Calculated properties

Within r²SCAN+rVV10 with HSE06 band edges, Al on Zn's site in Zn4Te3Se (space group P-43m) (in the growth that favours it most) (remark: further charges may be stable) is found to have a formation energy with Fermi level in mid gap of 0.29 eV.

Within r²SCAN with HSE06 band edges, P_S in PtS (space group No. 131) (at the chemical potential limit most favorable to the defect) (remark: further charges may be stable) is found to have a formation energy with Fermi level in mid gap of 0.59 eV.

Within r²SCAN+rVV10 with HSE06 band edges, Ga_Zn in GaLa3Se7Zn (space group No. 173) (at the chemical potential limit most favorable to the defect) is found to have a formation energy with Fermi level in mid gap of 0.42 eV.

C_Sb in CuAu-ordered GaSb0.5As0.5 (space group No. 115) (at the chemical potential limit most favorable to the defect) was studied in r²SCAN+rVV10 with HSE06 band edges, where its formation energy with Fermi level in mid gap equals 1.59 eV.

Within r²SCAN with HSE06 band edges, interstitial H in Ag10Si4O13 (space group P-1) (in equilibrium with the phases into which the crystal would decompose) is found to have a formation energy with Fermi level in mid gap of 0.69 eV.

V_O in O21S6Sb2 (space group No. 2) (Wyckoff position 2i (0.38, 0.09, 0.09), at the chemical potential limit that most favours the defect) was studied in r²SCAN+rVV10 with HSE06 band edges (remark: further charges may be stable), where its formation energy with Fermi level in mid gap equals 0.84 eV.

Al on Sn's site in stannite Cu2CdSnS4 (space group I-42m) (in the growth that favours it most) was studied in r²SCAN with HSE06 band edges, where its formation energy with Fermi level in mid gap equals 0.41 eV.

V_O in BaBrHO (space group No. 62) (at the chemical potential limit most favorable to the defect) was studied in r²SCAN with HSE06 band edges (remark: further charges may be stable), where its formation energy with Fermi level in mid gap equals 1.47 eV.

Se vacancy in Ag2CdSiSe4 (space group I-42m) (in the growth that favours it most) was studied in r²SCAN+rVV10 with HSE06 band edges, where its formation energy with Fermi level in mid gap equals 1.74 eV.

Mg_Na in HgNa2O2 (space group No. 139) (at the chemical potential limit most favorable to the defect) was studied in r²SCAN with HSE06 band edges (remark: further charges may be stable), where its formation energy with Fermi level in mid gap equals 0.66 eV.

Within r²SCAN with HSE06 band edges, V_N in ordered Ga0.25Al0.75N (space group No. 215) (at the chemical potential limit most favorable to the defect) is found to have a formation energy with Fermi level in mid gap of 2.79 eV.

Within r²SCAN with HSE06 band edges, La_Sr in Be2N2Sr (space group No. 140) (at the chemical potential limit most favorable to the defect) is found to have a formation energy with Fermi level in mid gap of -1.14 eV.